[BLYP] Si3CGe2 [No. 119]: cell volume (12 atoms) = 221.4 Å³
[HSE06] BaCuPTe4 [I-4]: cell volume = 520.7 Å³, number of atoms in the cell = 14
[PET-OMat-S (machine-learned potential)] Nb3Ru2Mo [No. 38]: cell volume (Z = 2) = 196.5 Å³, volume per atom = 16.37 Å³
[r2SCAN] CoCuSn6 [No. 148]: cell volume (hexagonal axes) = 554.1 Å³, number of atoms in the cell = 24, volume per atom = 23.09 Å³
[MS1] BaVPO6 [P312]: cell volume (9 atoms) = 117.3 Å³, volume per atom = 13.03 Å³
[r2SCAN+U] TiSnF6 [No. 148]: cell volume (hexagonal axes, 24 atoms) = 379.2 Å³, volume per atom = 15.80 Å³
[r2SCAN] rock-salt MgSe [Fm-3m]: cell volume = 163.1 Å³, number of atoms in the cell = 8, volume per atom = 20.39 Å³
[HSE06] ordered Mg0.75Hg0.25S [No. 215]: cell volume (8 atoms) = 187.3 Å³, volume per atom = 23.41 Å³
[PBE+D3(BJ)] W2HfSnS8 [No. 25]: cell volume (Z = 1) = 237.1 Å³
[r2SCAN+rVV10] O1-nickel dioxide [No. 164]: cell volume (3 atoms) = 28.85 Å³
[PBEsol+D3(BJ)] AlN [F-43m]: cell volume (8 atoms) = 82.57 Å³
[r2SCAN+rVV10] Rb2CaO2 [No. 72]: cell volume = 434.0 Å³, number of atoms in the cell = 20, volume per atom = 21.70 Å³
[LDA] CdZn4S2Se3 [No. 44]: cell volume = 431.8 Å³, number of formula units Z = 2
[SCAN] NbMoC2 [No. 25]: cell volume = 43.98 Å³, number of formula units Z = 1, volume per atom = 11.00 Å³
[SCAN+rVV10] InGaAlN3 [P3m1]: cell volume = 73.90 Å³, number of formula units Z = 1
[HSE06] Ba9Ge4O [No. 87]: cell volume (Z = 2) = 1019 Å³
[PBE] CdI2-type magnesium iodide: cell volume (Z = 1) = 120.4 Å³
[HSE06+D3] ScSn2SbS6 [No. 2]: cell volume = 448.6 Å³, number of formula units Z = 2
[r2SCAN] Ti2NiC [Cmcm]: cell volume = 193.6 Å³, number of formula units Z = 4, volume per atom = 12.10 Å³
[r2SCAN] Ag3SbO4 [No. 15]: cell volume = 504.5 Å³, number of formula units Z = 4
[r2SCAN+rVV10] K2PaCl4F2 [No. 12]: cell volume (18 atoms) = 448.6 Å³
[r2SCAN+rVV10] BeZnH4 [C2221]: cell volume (Z = 4) = 218.4 Å³
[r2SCAN] Pt5SnSi [No. 123]: cell volume (Z = 1) = 111.4 Å³, volume per atom = 15.92 Å³
[PET-OMat-S (machine-learned potential)] Ta2NbSi2 [No. 127]: cell volume = 159.6 Å³, number of formula units Z = 2